Computed values

Within HSE06 + SOC, conduction electrons in RbNbO3 (space group P-1) (remark: The electrons are so heavy that they may hop rather than move in bands, which the calculation assumes) is found to have a S (300 K, doping 1e+18 cm⁻³) of -676 uV/K, a S (300 K, doping 1e+19 cm⁻³) of -477 uV/K, a S (300 K, doping 1e+20 cm⁻³) of -282 uV/K and a S (300 K, doping 1e+21 cm⁻³) of -99 uV/K.
Within HSE06 + SOC, conduction electrons in Mg3WO6 (space group P2_1/c) is found to have a S (300 K, doping 1e+18 cm⁻³) of -622 uV/K, a S (300 K, doping 1e+19 cm⁻³) of -424 uV/K, a S (300 K, doping 1e+20 cm⁻³) of -236 uV/K and a S (300 K, doping 1e+21 cm⁻³) of -95 uV/K.
Within r2SCAN + SOC, p-type transport in CdZn4Te4S (space group Imm2) is found to have a S (300 K, doping 1e+18 cm⁻³) of 408 uV/K, a S (300 K, doping 1e+19 cm⁻³) of 225 uV/K, a S (300 K, doping 1e+20 cm⁻³) of 94 uV/K and a S (300 K, doping 1e+21 cm⁻³) of 27 uV/K.
Holes in GeIr2Se5 (space group P2/m) was studied in HSE06 + SOC, where its S (300 K, doping 1e+18 cm⁻³) equals 635 uV/K, its S (300 K, doping 1e+19 cm⁻³) equals 438 uV/K, its S (300 K, doping 1e+20 cm⁻³) equals 250 uV/K and its S (300 K, doping 1e+21 cm⁻³) equals 85 uV/K.